We ran DFT (r2SCAN) on NaCl-type lanthanum phosphide and found that its unit cell volume (Z = 4) is 223.8 Å³.
When HgZn2Te3 (I-4m2) is calculated with PET-MAD-S 1.6 (machine-learned potential), the unit cell volume (Z = 2) is 368.3 Å³.
When FeCo2Pt (C2/m) is calculated with SCAN, the cell volume V is 100.4 Å³, the number of atoms in the cell is 8 and the volume per atom is 12.54 Å³.
When phosphorus (P2/m) is calculated with rVV10, the cell volume is 83.44 Å³, the number of atoms in the cell is 4 and the volume per atom is 20.86 Å³.
We ran DFT (PBEsol) on Pb2HfTiO6 (Fm-3m) and found that its unit-cell volume is 516.2 Å³, its number of formula units Z is 4 and its volume per atom is 12.91 Å³.
When Hf3W3In2 (P4/mmm) is calculated with DFT (r2SCAN), the volume of the conventional unit cell (Z = 1) is 156.6 Å³.
When Sr3Ga2F8 (I4/mmm) is calculated with r²SCAN+rVV10, the unit-cell volume (Z = 2) is 421.5 Å³.
When Rh2CuAl3 (P4/mmm) is calculated with DFT (r2SCAN), the unit-cell volume is 78.70 Å³ and the number of atoms in the cell is 6.
We ran WC on BaPdO3 (P63/mmc) and found that its cell volume (10 atoms) is 144.9 Å³.
We ran HSE06+D3 on CdZnTeS (R3m) and found that its cell volume (hexagonal axes) is 311.3 Å³ and its number of formula units Z is 3.
We ran r²SCAN+rVV10 on RaMnS2 (Cmcm) and found that its cell volume is 419.8 Å³ and its number of formula units Z is 4.
We ran HISS+SOC on Ca2LaYZn2 (Pm) and found that its volume of the unit cell is 183.8 Å³ and its number of formula units Z is 1.
We ran HSEsol on NbRuRhCu (Pmmm) and found that its cell volume (4 atoms) is 54.29 Å³.
We ran r²SCAN+rVV10 on Cs3CeSc2Te6 (C2/m) and found that its unit-cell volume is 904.3 Å³ and its number of atoms in the cell is 24.
When AuNbN2 (R-3m) is calculated with hybrid DFT (HSE06), the volume of the unit cell (hexagonal axes) is 158.9 Å³ and the number of atoms in the cell is 12.
We ran DFT (PBE) on SnGe2 (C2/m) and found that its unit cell volume is 334.4 Å³ and its number of formula units Z is 4.
We ran DFT (r2SCAN) on Ba3Bi2O7 (I4/mmm) and found that its cell volume (Z = 2) is 424.3 Å³.
When Pb8SeS3Te4 (R-3m) is calculated with MACE-MPA-0 (machine-learned potential), the unit cell volume (hexagonal axes) is 1520 Å³ and the number of formula units Z is 3.
We ran DFT-LDA on RbF2 (I4/mmm) and found that its unit cell volume is 100.9 Å³ and its number of atoms in the cell is 6.
When AuZn2 (I4/mmm) is calculated with DFT (r2SCAN), the cell volume V (Z = 2) is 91.62 Å³.
We ran DFT (PBE) on GeSi4 (R-3m) and found that its unit cell volume (hexagonal axes) is 631.0 Å³ and its number of formula units Z is 6.
We ran PET-OMAD-S (machine-learned potential) on Ti2W (I4/mmm) and found that its volume of the unit cell (Z = 2) is 96.27 Å³ and its volume per atom is 16.05 Å³.
When FePbTeO6 (P312) is calculated with PET-OMat-S (machine-learned potential) (remark: doubtful: it relaxed to a cell whose proportions differ from the given one's by over 8%), the conventional cell volume is 122.1 Å³ and the number of atoms in the cell is 9.
When TiTaC2 (P4/mmm) is calculated with WC, the unit cell volume is 42.11 Å³, the number of atoms in the cell is 4 and the volume per atom is 10.53 Å³.